## ZnTi3N2 [P6_3/mmc]
DFT (r2SCAN) results
phonon-limited resistivity at 300 K along the best direction: 47.68 μΩ cm